AsPd3 [No. 86] | hybrid DFT (HSE06) | unit cell volume 486.7 Å³ | number of formula units Z 8
O2Ti [No. 154] | DFT (PBE) | unit cell volume (Z = 3) 181.4 Å³
AsCaP2 [No. 12] | DFT (PBEsol) | unit cell volume 324.4 Å³ | number of formula units Z 4
CaMgGa [P-62m] | DFT (r2SCAN) | unit cell volume (9 atoms) 217.4 Å³ | volume per atom 24.16 Å³